Task: estimate the r²SCAN+U result for CoLi₂Cs₂O₄ (space group P-1).
Answer: me* at 3° from b 16 m_0

Q: What does r²SCAN with HSE06 band edges give for a Se vacancy defect in AlGaCu₂Se₂S₂ (space group C2)?
A: The zero-phonon transition energy for hole capture by the q = -1 defect is 1.49 eV, the lattice reorganization energy λ (h⁺ capture, initial q = -1) is 0.32 eV, the mean phonon energy ħω for hole capture at q = -1 is 20 meV, the classical activation energy for non-radiative capture of a hole by the defect with charge -1 is 1.10 eV, the emission peak energy for radiative hole capture in charge state -1 is 1.18 eV and the PL band width W(300 K) for hole capture by the -1 state is 0.31 eV.

Q: What does DFT (r2SCAN) give for CsNaAc2O4 (space group Cmcm)?
A: The E(VB) − E(VB−1) is 0.00 eV.

Task: estimate the DFT (r2SCAN) result for Ni₆SrP₂ (space group Cmmm).
Answer: bulk modulus K 98 GPa

Q: What does DFT (r2SCAN) give for the (001) facet of Ga₂Ge₂O₇ (space group P2₁/c) (top layer half a plane of O, then O, from the bulk band edges)?
A: The surface electron affinity χ is 5.7 eV.

Task: estimate the r²SCAN with HSE06's shift result for a-Ga₀.₂₃Ge₀.₂₁As₀.₂₃Se₀.₃₃ (remark: a learned potential made the glass).
Answer: n(1550 nm) 3.517

Task: estimate the DFT (r2SCAN) result for GaInAgZr (space group Pmmm).
Answer: average QTAIM atomic volume of Zr 15.7 Å^3, average QTAIM atomic volume of Ag 20.4 Å^3, average QTAIM atomic volume of In 20.8 Å^3 and average QTAIM atomic volume of Ga 19.7 Å^3

Q: What does DFT (r2SCAN) give for MgCaSi₂ (space group Pnma)?
A: The number of 3p electrons per silicon atom in filled states is 3.6 and the occupied Si 3p band center relative to the Fermi level is -3.52 eV.

Q: What does hybrid DFT (HSE06) give for V₆O₅F₁₉ (space group P1)?
A: The theoretical bandgap is 3.6 eV.

Task: estimate the DFT (r2SCAN) result for In₃TaTi₄ (space group I4/mmm).
Answer: N(EF) 0.42 per eV per atom

Q: What does DFT (r2SCAN) give for TaRhO₄ (space group I4₁md)?
A: The powder SHG coefficient is 43.0 pm/V, the d_max for E(2ω) ∥ E(ω) is 51.5 pm/V and the Miller's ratio is 0.151 pm/V.

Task: estimate the DFT (r2SCAN) result for BiMg₂N (space group R-3m) (remark: metallic, and in good metals electrons carry most of the heat).
Answer: B/G ratio 1.99, compressional wave velocity 4.45 km/s, shear wave velocity 2.44 km/s, average sound velocity 2.72 km/s, Debye temperature θD 312 K and minimal lattice thermal conductivity (k_min) 0.77 W/mK

Q: What does DFT (r2SCAN) give for Zr₂FeSrN₄ (space group Cmcm)?
A: The N(EF) is 0.27 per eV per atom.

Task: estimate the DFT (r2SCAN) result for Au₄Sr₃Si₂ (space group C2/m).
Answer: L* 80, color coordinate a* -2, b* 4 and colour coordinate C* (CIELAB) 4

Task: estimate the DFT (r2SCAN) result for the (101) surface of TiVP (space group Pnma).
Answer: workfunction 3.8 eV

Task: estimate the hybrid DFT (HSE06) result for NH₄NaMnP₂O₇·3H₂O (space group Cc).
Answer: electronic dielectric constant 2.42, n 1.56, birefringence Δn 0.004, R (below Eg) 0.047 and electronic polarizability 17.0 Å³ per formula unit

Q: What does r²SCAN+rVV10 with HSE06 band edges give for Mg incorporated on the Al sublattice in Al₂BaTe₄ (space group P4/nbm) (2d site at (0.75, 0.25, 0.5)) (remark: further charges may be stable)?
A: The number of unpaired electrons in the 0 charge state is 1 and the number of unpaired electrons in the -1 charge state is 0.00.

Task: estimate the rVV10 result for SnHf₂S₂Se₄ (space group P3m1).
Answer: formation energy -1.0 eV/atom

Q: What does hybrid DFT (HSE06) give for TlFrCl₃ (space group Fm-3m)?
A: The theoretical bandgap is 1.6 eV.

Q: What does DFT (PBEsol) give for Sb₃Ga₂N₄As (space group R3m)?
A: The electronic DOS in a window of about ±0.2 eV centered on the Fermi energy is 0.283 states/eV per atom.

Task: estimate the r²SCAN+rVV10 result for La₄Sb₂AsP (space group P2/m).
Answer: shortest La–P distance 3.07 Å, shortest La–As distance 3.10 Å and shortest La–Sb distance 3.22 Å

Task: estimate the hybrid DFT (HSE06) result for PtMoNb₂ (space group P4/mmm) (same cell size and shape as Nb₂MoCu).
Answer: theoretical bandgap 0.0 eV

Task: estimate the r²SCAN+rVV10 result for cubic rubidium iodide (110) on top of titanium dioxide (110) [P4₂/mnm].
Answer: ideal work of separation (W_sep) 0.300 J m⁻², minimum interfacial distance 2.73 Å and interface dipole (ID) -0.376 eV

Task: estimate the DFT (r2SCAN) result for CuNi₃Y₂As₄ (space group P-4m2).
Answer: 400–700 nm absorption cross section per volume of a sphere in water in the small-particle limit 16 μm²/μm³ and 700–1350 nm absorption cross section per volume of a sphere in water in the small-particle limit 6.7 μm²/μm³